formula & space group & method & mean Bader basin volume (Tl) [Å³] & mean Bader basin volume (Ca) [Å³] & mean Bader basin volume (Bi) [Å³] & mean Bader basin volume (O) [Å³] \\
\hline
BiCaO₄Tl & Imma & DFT (r2SCAN) & 16.2 & 14.7 & 17.9 & 16.8 \\